Calculated properties

Q: What does r2SCAN meta-GGA give for TaVO₅ (Pnma, orthorhombic)?
A: The magnetization M is 0.00 Bohr magnetons per atom.

Q: What does r²SCAN+U give for BiNiPtO₆ (P4₂nm, tetragonal)?
A: The magnetization M is 0.00 Bohr magnetons per atom.

Task: estimate the r2SCAN meta-GGA result for YPdPb (P-62m).
Answer: magnetization M 0.00 Bohr magnetons per atom

Task: estimate the HSE06 hybrid DFT result for MnB₄ (P2₁/c, monoclinic) (remark: in its own antiferromagnetic order).
Answer: magnetization M 0.00 Bohr magnetons per atom

Task: estimate the r2SCAN meta-GGA result for AcHg2Sn (Fm-3m).
Answer: magnetization M 0.00 Bohr magnetons per atom

Task: estimate the r²SCAN+U result for MgMn₃F₈ (Pm3̄m, cubic).
Answer: magnetization M 0.00 Bohr magnetons per atom

Q: What does DFT (PBEsol) give for CrCo8 (I4/mmm) (+2.4% uniaxial strain along [100]) (remark: doubtful)?
A: The magnetization M is 0.98 Bohr magnetons per atom.

Task: estimate the r2SCAN meta-GGA result for CrCo3Ni (Cm) (remark: doubtful).
Answer: magnetization M 0.60 Bohr magnetons per atom

Q: What does r2SCAN meta-GGA give for TaRhSn (F4̄3m, cubic)?
A: The magnetization M is 0.00 Bohr magnetons per atom.

Q: What does r2SCAN meta-GGA give for SrSn₃Nb₈O₂₄ (C2, monoclinic)?
A: The magnetization M is 0.00 Bohr magnetons per atom.

Task: estimate the r²SCAN+U result for AgNiF₆ (P2₁/c, monoclinic).
Answer: magnetization M 0.00 Bohr magnetons per atom

Task: estimate the r2SCAN meta-GGA result for Y₂Ge (Pmma, orthorhombic) (remark: the magnetic order is undecided).
Answer: magnetization M 0.02 Bohr magnetons per atom

Task: estimate the r2SCAN meta-GGA result for CaSn₂F₁₁ (Ibam, orthorhombic).
Answer: magnetization M 0.07 Bohr magnetons per atom

Q: What does r²SCAN+rVV10 give for PtSi₂S₆ (P3̄1m, trigonal)?
A: The magnetization M is 0.00 Bohr magnetons per atom.

Q: What does r²SCAN+U give for Ba₅Gd₈Co₄O₂₁ (I4/m, tetragonal)?
A: The magnetization M is 0.00 Bohr magnetons per atom.

Task: estimate the r2SCAN meta-GGA result for Sr₂Zn₅Si (Cmcm, orthorhombic).
Answer: magnetization M 0.04 Bohr magnetons per atom

Task: estimate the r²SCAN+rVV10 result for La₇ZnP₂ (Pmc2₁, orthorhombic).
Answer: magnetization M 0.00 Bohr magnetons per atom

Q: What does r²SCAN+U+rVV10 give for (H₃O)Mn(HSO₄)(O₂)(SO₄)·4H₂O (P1̄, triclinic)?
A: The magnetization M is 0.00 Bohr magnetons per atom.

Task: estimate the r2SCAN meta-GGA result for CsCrP₂S₇ (C2, monoclinic).
Answer: magnetization M 0.00 Bohr magnetons per atom

Task: estimate the r²SCAN+rVV10 result for K₂CeU₂Se₆ (C2/m, monoclinic).
Answer: magnetization M 0.55 Bohr magnetons per atom

Q: What does r2SCAN meta-GGA give for Zn₂ZrO₄ (Pbca, orthorhombic)?
A: The magnetization M is 0.00 Bohr magnetons per atom.

Q: What does r2SCAN meta-GGA give for Cu₆Cd₃Sb₄Se₁₂ (R3, rhombohedral)?
A: The magnetization M is 0.00 Bohr magnetons per atom.

Q: What does r2SCAN meta-GGA give for La₃GeN (Pm3̄m, cubic)?
A: The magnetization M is 0.00 Bohr magnetons per atom.

Task: estimate the r2SCAN meta-GGA result for LaPt₂Ga₅ (Immm, orthorhombic).
Answer: magnetization M 0.00 Bohr magnetons per atom

Q: What does r2SCAN meta-GGA give for CrPt (P4/mmm, tetragonal) (uniaxial [001] strain of -1%)?
A: The magnetization M is 0.00 Bohr magnetons per atom.

Task: estimate the r²SCAN+U+rVV10 result for FeSeCl₇ (P1, triclinic).
Answer: magnetization M 0.00 Bohr magnetons per atom

Q: What does LDA+U give for the (0001) surface plane of FeCuO₃ (R3̄, rhombohedral) (film thickness 4.5 Å) (remark: not the ground state)?
A: The magnetization M is 0.60 Bohr magnetons per atom.

Task: estimate the DFT (PBEsol) result for TaNi₇ (C2/m, monoclinic) (magnetic ordering: ferromagnetic).
Answer: magnetization M 0.00 Bohr magnetons per atom

Task: estimate the r2SCAN meta-GGA result for Ti₆Fe₅Cu (Immm, orthorhombic).
Answer: magnetization M 0.13 Bohr magnetons per atom

Q: What does r²SCAN+rVV10 give for MgMnSe₂ (Pna2₁, orthorhombic)?
A: The magnetization M is 0.00 Bohr magnetons per atom.

Q: What does r2SCAN meta-GGA give for CoPd₉Pt₂ (P4/mmm, tetragonal)?
A: The magnetization M is 0.50 Bohr magnetons per atom.

Q: What does r²SCAN+rVV10 give for Na2ZnSiTe4 (I-4)?
A: The magnetization M is 0.00 Bohr magnetons per atom.